Calculated properties

formula  space group  method  remark  result
CaMg2Ag4  No. 139  DFT-PBEsol  -  unit cell volume (14 atoms) 276.4 Å³
Lu2Co3Ni  No. 212  DFT-r2SCAN  -  unit cell volume (Z = 4) 350.6 Å³
NpPu6O12  No. 148  DFT-r2SCAN  -  unit cell volume (hexagonal axes, 57 atoms) 863.6 Å³
Fe8Pt4NiPd  No. 38  SevenNet-l3i5 (machine-learned potential)  -  unit cell volume 338.8 Å³; number of formula units Z 2; volume per atom 12.10 Å³
BaDyCuTe3  No. 63  r2SCAN+rVV10  -  unit cell volume (24 atoms) 740.6 Å³; volume per atom 30.86 Å³
CrGeS2  No. 166  DFT-r2SCAN  not the ground state  unit cell volume (hexagonal axes) 235.2 Å³; number of formula units Z 3
Cs6B2S5O  No. 6  MACE-MPA-0 (machine-learned potential)  -  unit cell volume (14 atoms) 687.6 Å³
SnPtS2Se2  No. 10  rev-vdW-DF2  -  unit cell volume (6 atoms) 135.9 Å³
zinc-blende beryllium oxide  -  vdW-DF2  -  unit cell volume 58.03 Å³; number of formula units Z 4; volume per atom 7.253 Å³
Sc6Ni12Pt4Si7  No. 216  DFT-r2SCAN  -  unit cell volume 1572 Å³; number of atoms in the cell 116
K2NaSb  P63/mmc  BEEF-vdW  -  unit cell volume (Z = 2) 316.6 Å³
ZrPtGa  No. 194  DFT-HSE06  -  unit cell volume (Z = 2) 102.6 Å³
B2NAs  No. 115  DFT-r2SCAN  -  unit cell volume 38.28 Å³; number of atoms in the cell 4
HfZrTiS6  No. 8  PET-OMat-S+D3(BJ) (machine-learned potential)  -  unit cell volume (18 atoms) 371.1 Å³
UGe3  No. 221  rVV10  -  unit cell volume (4 atoms) 77.08 Å³
AgSc2O2(PO4)  No. 2  r2SCAN+rVV10  -  unit cell volume 473.6 Å³; number of atoms in the cell 40